Calculated properties

Formula	Space group	Method	Unit cell volume [Å³]	Number of formula units Z	Volume per atom [Å³]
tetragonal Ta5W3	P4/mmm, No. 123	DFT-HSE06	137.1	1	17.14